DFT results

| Formula | Space group | Functional | Volume of the unit cell [Å³] | Number of atoms in the cell |
|---|---|---|---|---|
| Ca₃BN₃ | P4/mmm | r2SCAN+rVV10 | 101.0 | 7 |